DFT results

When Cs2Rb2HgSb2 (cesium rubidium mercury antimonide) (#166) is calculated with r2SCAN+rVV10, the heat of formation is -0.56 eV per atom.
We ran r²SCAN on L12-ordered CoPt3 and found that its heat of formation is -0.15 eV per atom.
We ran r2SCAN+rVV10 on HgSnBi2 (Pmmn) and found that its heat of formation is 0.09 eV per atom.
When BaZrO3 (Pm-3m) is measured, the formation enthalpy is -1779.5 kJ/mol (298 K). We ran GGA-PBE on cubic BaZrO3 (Pm-3m) and found that its heat of formation is -3.28 eV per atom.